Simulation summary

DFT (r2SCAN) predicts that Ca2InSbO6 (C2/m) has a mean Bader charge on calcium atoms of 1.62 e, a mean Bader charge on indium atoms of 2.00 e, a mean Bader charge on antimony atoms of 3.07 e and a mean Bader charge on oxygen atoms of -1.39 e.
DFT (r2SCAN) predicts that RbCdAlF6 (Imma) has a mean Bader charge on rubidium atoms of 0.93 e, a mean Bader charge on cadmium atoms of 1.52 e, a mean Bader charge on aluminum atoms of 2.64 e and a mean Bader charge on fluorine atoms of -0.85 e.
DFT (r2SCAN) gives LaTi2Al20 (Fd-3m) a mean Bader charge on lanthanum atoms of 1.13 e, a mean Bader charge on titanium atoms of 0.75 e and a mean Bader charge on aluminum atoms of -0.13 e.
DFT (r2SCAN) predicts that Sr2ZnGa (P21/m) has a mean Bader charge on strontium atoms of 1.26 e, a mean Bader charge on zinc atoms of -1.02 e and a mean Bader charge on gallium atoms of -1.50 e.
DFT (r2SCAN) predicts that Hf3Rh2Sn3 (P-62m) has a mean Bader charge on hafnium atoms of 1.55 e, a mean Bader charge on rhodium atoms of -1.54 e and a mean Bader charge on tin atoms of -0.53 e.
DFT (r2SCAN) gives YScPdZn (F-43m) a mean Bader charge on yttrium atoms of 1.60 e, a mean Bader charge on scandium atoms of 1.51 e, a mean Bader charge on palladium atoms of -1.94 e and a mean Bader charge on zinc atoms of -1.17 e.
DFT (r2SCAN) gives Sm(IO3)3 (samarium iodate) (P21/c) a mean Bader charge on samarium atoms of 2.35 e, a mean Bader charge on iodine atoms of 2.71 e and a mean Bader charge on oxygen atoms of -1.16 e.
DFT (r2SCAN) predicts that BaSrLaBiO6 (Pc) has a mean Bader charge on barium atoms of 1.58 e, a mean Bader charge on strontium atoms of 1.59 e, a mean Bader charge on lanthanum atoms of 2.15 e, a mean Bader charge on bismuth atoms of 2.55 e and a mean Bader charge on oxygen atoms of -1.31 e.
DFT (r2SCAN) predicts that La3Rh8Pd (R-3m) has a mean Bader charge on lanthanum atoms of 1.47 e, a mean Bader charge on rhodium atoms of -0.47 e and a mean Bader charge on palladium atoms of -0.66 e.
DFT (r2SCAN) gives HoNiGa2 (Cmcm) a mean Bader charge on holmium atoms of 1.53 e, a mean Bader charge on nickel atoms of -0.84 e and a mean Bader charge on gallium atoms of -0.34 e.
r2SCAN+rVV10 gives K2ZnTe2 (Ibam) a mean Bader charge on potassium atoms of 0.80 e, a mean Bader charge on zinc atoms of 0.54 e and a mean Bader charge on tellurium atoms of -1.07 e.
DFT (r2SCAN) gives YbPS3 (P21/c) a mean Bader charge on ytterbium atoms of 1.59 e, a mean Bader charge on phosphorus atoms of 1.25 e and a mean Bader charge on sulfur atoms of -0.95 e.